According to r2SCAN+rVV10, ErBr3 (C2/m) (remark: 4f levels left out) has an energy above the ground-state hull of 0.0 meV atom⁻¹ and a volumetric mass density of 5.05 g cm⁻³. Experimentally, ErBr3 (FeCl3 type, R-3) has a density of 4.93 g/cm³.
According to r2SCAN+rVV10, amorphous 43.9Al2O3-56.1TiO2 (mol%) (remark: a learned potential made the glass) has a minimum thermal conductivity at room temperature (Cahill-Pohl model) of 1.4 W/mK, a Cahill-Pohl minimum thermal conductivity at high temperature of 1.8 W/mK, a vL of 7.56 km s⁻¹ and a transverse sound speed cT of 4.08 km s⁻¹.
According to r²SCAN, La2AuGe (Fm-3m) has a DOS at EF with SOC of 0.63 per eV per atom.
According to r2SCAN+rVV10 with HSE06 band edges, Ba2ZrS4(001)/Sc2Te3(001) has a barrier height for holes going from Ba2ZrS4 to Sc2Te3 of -1.83 eV and a barrier height for electrons going from Sc2Te3 to Ba2ZrS4 of -0.80 eV.
At the r2SCAN+rVV10 level, monoclinic TbDyI6 (C2) (remark: 4f levels left out) shows an energy above the ground-state hull of 3 meV atom⁻¹, a volumetric mass density of 5.29 g cm⁻³ and a heat of formation with spin-orbit effects included of -1.593 eV per atom.
According to r²SCAN, tetragonal ordered PbZr0.5Ti0.5O3 (P4mm) has an electric field gradient Vzz at Zr of 7.04 ×10²¹ V/m², a (Vxx − Vyy)/Vzz at the Zr site of 0.00, an absolute value of the nuclear quadrupole coupling constant of zirconium of 30.0 MHz, a highest zero-field quadrupole resonance frequency of the Zr nuclei of 8.99 MHz, an electric field gradient Vzz at Ti of -2.62 ×10²¹ V/m² and a (Vxx − Vyy)/Vzz at the Ti site of 0.00.
At the r²SCAN level, an isolated Al solute atom in ThCr2Si2-type BaRu2As2 (remark: it replaces As; with a chemical potential of -1.35 eV for the replaced atom) shows a ΔH_sol (elemental solute reference) of 0.04 eV.
At the r2SCAN+rVV10 level, monoclinic KCuTeSe3 (P21/m) shows an average K Bader charge of 0.81 e, an average Cu Bader charge of 0.35 e, an average Te Bader charge of 0.94 e and an average Se Bader charge of -0.70 e.
According to r²SCAN, Th3P4 (I-43d) has a G of 60.2 GPa, an elastic modulus of 153 GPa, a transverse contraction ratio of 0.27, a volumetric mass density of 8.34 g cm⁻³, a B of 111 GPa and an AU of 0.01. In experiments on it, the density is 8.44 g/cm³ (cubic, 298 K) and the bulk modulus is 126 GPa.
At the PET-MAD-S 1.6 (machine-learned potential) level, tetragonal CuMgZnAlS4 (I-4) shows a θD^el of 373.7 K.
At the r²SCAN level, monoclinic V2Mn4Zn3C3 (C2/c) shows a formation energy from the elements of -0.19 eV per atom.
At the r2SCAN+U level, Mg2NiO3 (C2/m) (at 300 K) shows a lattice thermal conductivity κL in the a direction of 26 W/mK, a phonon thermal conductivity along b of 23 W/mK and a c-axis lattice thermal conductivity of 25 W/mK.
According to r²SCAN, orthorhombic Ca15OsO16 (Cmmm) has a G of 80 GPa and an elastic modulus of 197 GPa.
According to r2SCAN+U, Sr2PbPuO6 (P21/c) has an average QTAIM atomic volume of Sr of 17.2 Å3, an average QTAIM atomic volume of Pb of 20.4 Å3, an average QTAIM atomic volume of Pu of 13.9 Å3 and an average QTAIM atomic volume of O of 15.3 Å3.
At the r²SCAN level, hexagonal Sc3IrGa3Si2 (P-62m) shows an absolute value of the nuclear quadrupole coupling constant of gallium of 33.8 MHz, a highest zero-field quadrupole resonance frequency of the Ga nuclei of 17.5 MHz, an electric field gradient Vzz at Si of -2.72 ×10²¹ V/m² and a (Vxx − Vyy)/Vzz at the Si site of 0.00.
According to r2SCAN+rVV10, monoclinic ordered Mg0.5Zn0.5Te (Cm) has a density-of-states mass of conduction electrons of 0.19 mₑ, a NC (300 K) of 2e+18 cm^-3, an energy separation between the two lowest conduction bands of 0.13 eV, an effective mass (holes) of 1.0 mₑ, a DOS effective mass m*_DOS (holes) of 1.3 mₑ and an effective valence band density of states (300 K) of 3.7e+19 cm^-3.
At the r²SCAN level, tetragonal RhPd2Cu9 (P4/mmm) shows a resistivity × MFP, worst axis of 9.62 ×10⁻¹⁶ Ω m².
At the r2SCAN+SOC level, MgMn4Pd5 (Pmmm) shows a magnetic anisotropy energy (MAE) of 0.044 meV per magnetic atom.
At the revPBE level, zinc-blende cuprous bromide shows a formation energy from the elements of -0.22 eV per atom. Measurements on CuBr (F-43m) find a formation enthalpy of -105.02 kJ/mol (298 K).
At the r2SCAN+rVV10 level, defect chalcopyrite HgGa2Te4 (I-4) (at 300 K) shows a median MFP of heat-carrying phonons of 76 nm, a median vg (heat carriers) of 1.5 km s⁻¹ and a median τph (heat carriers) of 40 ps.
According to r²SCAN, monoclinic Ba4Zn2Ga3 (C2/m) has an elastic tensor component C11 of 39.2 GPa, an elastic tensor component C12 of 12.2 GPa, an elastic tensor component C13 of 15.4 GPa, an elastic tensor component C22 of 52.8 GPa, an elastic tensor component C23 of 16.8 GPa and an elastic tensor component C33 of 40.9 GPa.
At the r²SCAN level, orthorhombic ordered Pd3Ga0.5Al0.5 (Cmmm) shows an average Pd Bader charge of -0.44 e, an average Ga Bader charge of 0.72 e and an average Al Bader charge of 1.92 e.
According to HSE06, tetragonal Cs2FeGeTe4 (I-42m) has an electron band mass of 0.62 mₑ.
At the LAK level, monoclinic HfZrPtTe4S2 (Cm) (remark: doubtful: it includes the strain energy of another functional's geometry) shows an energy of mixing ΔE_mix (reference states: HfZrPtS6 and HfZrPtTe6, both in space group Cm) of 131.0 meV atom⁻¹.
At the r2SCAN+rVV10 level, orthorhombic BaAu2SnSe4 (I222) shows a theoretical minimum vertical band gap in the presence of SOC of 0.78 eV.
At the r²SCAN level, orthorhombic Ta3MnRu4(001) (Pmmm) (terminated by MnRu over Ta) shows a work function Φ of 4.31 eV.
At the r²SCAN level, cubic YZrFe4 (F-43m) shows an electric field gradient Vzz at Y of 0.00 ×10²¹ V/m², an electric field gradient Vzz at Zr of 0.00 ×10²¹ V/m², an electric field gradient Vzz at Fe of -5.86 ×10²¹ V/m² and a (Vxx − Vyy)/Vzz at the Fe site of 0.00.
According to r²SCAN, tetragonal YRuIrGe2 (I-4m2) has an ε1 at 633 nm of 5.2 and an Im(ε) at 633 nm of 15.
At the r²SCAN level, tetragonal Fe2Co3 (I4/mmm) shows a largest site-resolved magnetic moment of 3.03 Bohr magnetons, a Js of 2.34 T, an absolute spin polarisation at the Fermi level of 38 % and an energy of the lowest non-ferromagnetic order relative to the ferromagnetic state of 137 meV per magnetic atom.
At the r2SCAN+rVV10 level, SnVSe4 (C2/m) shows a DOS at EF of 0.57 per eV per atom.
According to r2SCAN+DMFT at 600 K with no U on the anions, monoclinic Ti5N2 (C2/c) has a ∫σ_DMFT(ω)dω/∫σ_band(ω)dω for ħω below 0.5 eV of 99 %, a visible light transmittance of a 10 nm metal film (DMFT) of 25 %, a DMFT solar absorptance of a flat surface of 45.8 %, a DMFT-calculated linear absorption coefficient for 5000 nm light of 18.7 per μm, a DMFT reflectance at 5000 nm of 77 % and an Eg from paramagnetic DMFT optics of 0.0 eV.
At the HSE06 level, H at an interstitial site (H_i) in stannite Cu2CdSiTe4 shows a (-1/+1) level relative to the valence band maximum of 0.45 eV and a (-1/+1) level's depth below the conduction band minimum of 0.85 eV.